DFT results

Cd1 Ge2 O6 Zn1 (R3, #146), temperature: 300, carriers: electrons, doping: 19; AMSET in r2SCAN; μn at room temperature from AMSET 166 cm²/(V s); n-type Seebeck coefficient S (10¹⁹ cm⁻³, 300 K, AMSET) -109 μV/K; peak n-type thermoelectric power factor S²σ at room temperature from AMSET 3.1 μW/(cm K²)